Computed values

TiSiTe6 (C2/m, monoclinic) | r2SCAN+rVV10 | ratio of bulk modulus to shear modulus 1.61 | longitudinal elastic wave velocity (vl) 2.79 km/s | vt 1.63 km/s | average sound velocity 1.80 km/s | Debye temperature 174 K | minimum lattice thermal conductivity κ_min 0.35 W/m-K
CaCrOTe2 (C2/m, monoclinic), (001) surface plane, outermost layer a half layer of Te, subsurface Ca | r2SCAN | WF 3.63 eV
Sr6Te3SeS2 (C2/m, monoclinic), temp. 300 K | r2SCAN+rVV10 | phonon frequency at 50% of cumulative κ_lat (grain size 100 nm) 58 cm^-1 | phonon frequency at 90% of cumulative κ_lat (grain size 100 nm) 108 cm^-1
Hf2Rh4Pd2B (I4/mmm, tetragonal) | r2SCAN | computed E_gap with SO coupling 0.00 eV
CeMn2Ge4O12 (P4/nbm) | r2SCAN | crystallographic density Dx 5.13 g/cc | E_compound − E_competing phases -2 meV per atom | cohesive energy 5.32 eV/atom | total DOS at the Fermi energy 0.37 per eV per atom
K4SrSi3O9 (Ama2, orthorhombic) | r2SCAN | Vzz(Sr) -4.94 ×10²¹ V/m² | Sr-site field-gradient asymmetry parameter 0.29 | magnitude of the Sr quadrupole coupling constant 36.4 MHz | position of the highest-frequency peak in the strontium NQR spectrum 6.03 MHz
HgCdTe2 (Cm, monoclinic) | r2SCAN+rVV10 | vibrational Helmholtz energy A_vib at 50 K 14 meV per atom | vibrational Helmholtz energy A_vib at 100 K 3 meV per atom | vibrational Helmholtz energy A_vib at 200 K -33 meV per atom | vibrational Helmholtz energy A_vib at 298 K -81 meV per atom | vibrational Helmholtz energy A_vib at 600 K -273 meV per atom | vibrational Helmholtz energy A_vib at 1000 K -587 meV per atom
ZrSn2Se4 (Pbam, orthorhombic) | HSE06 with spin–orbit coupling | intrinsic S at 900 K -31 uV/K
SnSb4Se7 (P21/m, monoclinic) | HSE06 | computed smallest direct gap 0.98 eV | computed E_gap with SO coupling 0.66 eV | computed min. direct gap (incl. SOC) 0.91 eV
RbK4CuO2S (P4/mmm, tetragonal) | MACE-MPA-0 (machine-learned potential) | min. optical phonon freq. at Γ (imag. as negative) 35.77 cm^-1
CsSmSiS4 (P212121, orthorhombic), N(S), at (0.11, 0.25, 0.85), Wyckoff 4a | r2SCAN+rVV10 with HSE06 band edges | emission FWHM at 300 K for electron capture in charge state 0 0.53 eV
cubic Na(110) on a cubic MgAl2O4(110) substrate | r2SCAN+rVV10 (remark: this method failed a lab check: work of separation) | interfacial work of separation 0.889 J m⁻²